At the HSE06 level, the (11$\bar{2}$0) surface of Ag$_{3}$NO$_{3}$Se (R3c) (outermost layer Ag, subsurface O, from the bulk band edges) shows a CBM depth below vacuum of 4.2 eV.
At the r2SCAN level, the (110) surface of RbCdGeAs2 (P-1) (12.5 Å film) shows a CBM depth below vacuum of 2.6 eV.
At the HSE06 level, the (100) surface of B$_{4}$Dy$_{4}$F$_{2}$O$_{11}$ (C2/c) (outermost layer O, subsurface Dy, from the bulk band edges) (remark: 4f levels left out) shows a CBM depth below vacuum of 0.3 eV.
At the HSE06 level, the (01-2) surface of C22H18CuLu2N2O18 (P-1) (ending in 2 H over H (out of HO), half a plane of C, O (out of HO), O and C3H, from the bulk band edges) shows a CBM depth below vacuum of 2.7 eV.
At the vdW-DF3-opt1 level, the (11$\bar{2}$0) surface of potassium copper iridium hydride (K$_{2}$CuIrH$_{6}$) (P$\bar{3}$m1) (11.3 Å thick film) shows a CBM depth below vacuum of 2.2 eV.
According to r2SCAN, the (11$\bar{2}$0) surface of potassium cadmium bismuth chloride (KCdBiCl$_{6}$) (P312) (3.5 Å thick film) has a CBM depth below vacuum of 4.0 eV.
At the r2SCAN level, the (011) surface of α-zinc sulphate (outermost layer half a layer of ZnO$_{2}$, subsurface O, from the bulk band edges) shows a CBM depth below vacuum of 3.7 eV.
At the r2SCAN+rVV10 level, the (001) surface of Sr2VN3 (C2/c) (6.1 Å film) shows a CBM depth below vacuum of 1.9 eV.
At the HSE06 level, the (10$\bar{4}$) surface of calcium iron fluoride (CaFeF$_{5}$) (P2$_{1}$/c) (outermost layer 2 F, subsurface CaFeF, from the bulk band edges) shows a CBM depth below vacuum of 4.1 eV.
At the HSE06 level, the (512) surface of barium strontium calcium telluride (Ba$_{3}$SrCa$_{2}$Te$_{6}$) (C2/m) (outermost layer Ba$_{2}$SrCaTe$_{4}$ (out of Ba$_{3}$SrCa$_{2}$Te$_{6}$), subsurface Ba$_{3}$SrCa$_{2}$Te$_{6}$, from the bulk band edges) shows a CBM depth below vacuum of 2.5 eV.
According to HSE06, the (110) surface of PbHfO$_{3}$ (lead hafnate) (C2/m) (7.5 Å thick film) has a CBM depth below vacuum of 1.9 eV.
According to HSE06, the (10-2) surface of Na2Si2O5 (P21/c) (ending in O over O and Si, from the bulk band edges) has a CBM depth below vacuum of 2.0 eV.
At the r2SCAN+rVV10 level, the (01-2) surface of C18H10CuN4O4 (P-1) (ending in H (out of OH2) over H, C, OH (out of OH2) and NH, from the bulk band edges) shows a CBM depth below vacuum of 4.4 eV.
At the HSE06 level, the (2$\bar{1}$$\bar{1}$4) surface of strontium iridium oxide (SrIr$_{2}$O$_{6}$) (P$\bar{3}$1m) (outermost layer SrO (out of SrIr$_{2}$O$_{2}$), subsurface 2 O, Ir$_{2}$O (out of SrIr$_{2}$O$_{2}$) and 2 O, from the bulk band edges) shows a CBM depth below vacuum of 4.2 eV.
At the r2SCAN level, the (20-1) surface of Sr4Ti5Si4O22 (C2/m) (ending in half a plane of Ti over 2 O, from the bulk band edges) shows a CBM depth below vacuum of 4.7 eV.
According to r2SCAN, the (100) surface of double perovskite Ba$_{2}$MgO$_{6}$Te (outermost layer half a layer of Ba, subsurface O, from the bulk band edges) has a CBM depth below vacuum of 1.3 eV.